Computed values

monoclinic BaAgCrTe3 [No. 11], FM / PBEsol / net magnetic moment μ: 0.50 μ_B/atom
triclinic C14H15FO3S [No. 2] / r2SCAN+rVV10 / conduction-band effective mass 8° off the ac-plane normal: 9.8 m0 / electron effective mass at 8° from the a axis: 40 m0
monoclinic K2SiO2(NH2)2 [No. 14], holes / HSE06 + spin-orbit coupling (remark: The holes are so heavy that they may hop rather than move in bands, which the calculation assumes) / 900 K Seebeck coefficient when doped to 1e+18 carriers per cubic centimeter: 852 μV/K / 900 K Seebeck coefficient when doped to 1e+19 carriers per cubic centimeter: 654 μV/K / 900 K Seebeck coefficient when doped to 1e+20 carriers per cubic centimeter: 455 μV/K / 900 K Seebeck coefficient when doped to 1e+21 carriers per cubic centimeter: 255 μV/K
a-SnSiWOx (Sn:Si:W = 50:30:20) / r2SCAN+rVV10 (remark: a learned potential made the glass; this method failed its lab check; its conductivities tend to be low) / Allen–Feldman κ at 600 K: 0.593 W m⁻¹ K⁻¹
zircon-type lutetium vanadate [No. 141], H_{i} center / HSE06 / trap level E_t − E_v (0/+1): 3.19 eV / trap depth E_c − E_t (0/+1): 1.29 eV
tetragonal TbMn4Al8 (100) [No. 139], top layer TbAl4, then Al and, on the other side, top layer Al, then Al and 4 Mn / r2SCAN / mean E_surf: 1.55 J/m² / mean direction-averaged surface stress (tensile positive): 0.3 N/m
rhombohedral Au2AlGaO4 [No. 166], cell parameters taken from Ag2AlGaO4 / HSE06 / avg. NN distance r_NN: 1.994 Å / mean bond length between the Au site and its 2 nearest neighbours: 2.100 Å
orthorhombic K2RaCl4 [No. 63] / r2SCAN+rVV10 / mean Bader charge on potassium atoms: 0.85 e / mean Bader charge on radium atoms: 1.65 e / mean Bader charge on chlorine atoms: -0.84 e
Ca3Mn2O7 [Cmc21], at 300 K / r2SCAN+U / κ_lat (a axis): 4.3 W m⁻¹ K⁻¹ / lattice contribution to the b-axis thermal conductivity: 4.7 W m⁻¹ K⁻¹ / lattice thermal conductivity along the c axis: 5.0 W m⁻¹ K⁻¹
sillenite bismuth silicon oxide / HSE06 / E_f: -1.30 eV atom⁻¹
Mn2Pd8S [P4/mmm] / r2SCAN / unscreened free-electron (Drude) plasma energy: 3.85 eV / lowest bare plasma energy over all polarisations: 3.66 eV / localized surface plasmon resonance quality factor −ε_1/ε_2 at 633 nm: 0.07 / solar absorptance α_s (opaque): 39 % / visible light transmittance of a 10 nm film: 21 % / width of the energy range where the principal components of Re ε differ in sign: 0.00 eV
monoclinic Na2CeTbSe4 [No. 10] / HSE06 (remark: 4f levels left out) / calculated minimum vertical gap between the valence and conduction bands: 2.72 eV
orthorhombic Co6Ga5Al [No. 65] / r2SCAN / electric field gradient (EFG) V_zz at aluminum nuclei: 0.20 ×10²¹ V/m² / EFG asymmetry parameter η at the Al site: 0.48 / magnitude of the Al quadrupole coupling constant: 0.719 MHz / frequency of the uppermost Al NQR line: 0.207 MHz
orthorhombic LiGaAl2O5 (001) [No. 46] / r2SCAN / surface energy σ: 1.04 J/m²
trigonal Ag2ZrF8 [No. 164] / r2SCAN / E_f: -2.44 eV atom⁻¹
Ti3Pt [Pm-3n], Be substituting for Pt, 1 in 8 / SOGGA / ΔE_sub: 2.69 eV
orthorhombic Ba2BeAs2 [No. 72] / r2SCAN+rVV10 / electric field gradient (EFG) V_zz at barium nuclei: -5.24 ×10²¹ V/m² / EFG asymmetry parameter η at the Ba site: 0.58 / magnitude of the Ba quadrupole coupling constant: 29.9 MHz / frequency of the uppermost Ba NQR line: 15.8 MHz / electric field gradient (EFG) V_zz at beryllium nuclei: 0.018 ×10²¹ V/m² / EFG asymmetry parameter η at the Be site: 0.31
rhombohedral CoMnS2 [No. 160] / r2SCAN / bulk modulus K: 64 GPa
monoclinic Cu(C4H4N2)(SCN) [No. 4] / r2SCAN+rVV10 shifted to the HSE06 gap / calculated energy difference ΔE (absorption onset minus band gap): 0.04 eV / direct optical absorption onset E_onset at 10 μm⁻¹: 3.61 eV / direct absorption coefficient at 589 nm: 0.00 per μm / theoretical maximum power conversion efficiency of a 0.5 μm thick solar cell from direct absorption: 10.9 %
tetragonal Nb3B2(100)/X1-La2SiO5(010) / r2SCAN+rVV10 with HSE06 band edges (remark: this method failed a lab check: a barrier's change between two metals on one substrate) / Schottky barrier height for electrons: 1.73 eV / Schottky barrier height for holes: 4.51 eV
In2SiO5 [Pnnm], at 300 K / r2SCAN / κ_lat (a axis): 4.7 W m⁻¹ K⁻¹ / lattice contribution to the b-axis thermal conductivity: 7.1 W m⁻¹ K⁻¹ / lattice thermal conductivity along the c axis: 7.3 W m⁻¹ K⁻¹
monoclinic CuHgMn2O6 [No. 12] / harmonic phonons (r2SCAN+U, with PBEsol+U's Born charges) / minimum Γ-point optical phonon frequency using r2SCAN with a Hubbard U correction (imaginary modes negative): 67 cm^-1 / average vibrational frequency from r2SCAN with a Hubbard U correction: 385 cm^-1 / zero-point vibrational energy (ZPVE) calculated with r2SCAN+U: 71.6 meV/atom / highest r2SCAN+U phonon frequency: 707 cm^-1 / volumetric specific heat at 298 K from r2SCAN+U harmonic phonons: 2.128 MJ/(m³·K)
monoclinic Pb3SeS2 [No. 15] / r2SCAN+rVV10 / convex hull distance ΔE_hull: 6 meV/atom / atomisation energy per atom: 3.69 eV atom⁻¹ / crystallographic density D_x: 7.80 g cm⁻³ / DFT+SOC formation energy: -0.549 eV atom⁻¹
hexagonal Zr5Pb3Se (11-22) [No. 193], top layer Pb, then 2 Zr / r2SCAN / mean tensile surface stress (τ_11 + τ_22)/2: 1.7 N/m